the Ta-Sn compound TaSn₂ (Fddd, #70) was studied in r2SCAN, where its reflectivity at 450 nm equals 49 %, its reflectivity at 550 nm equals 51 %, its reflectivity at 633 nm equals 50 % and its reflectivity at 650 nm equals 50 %.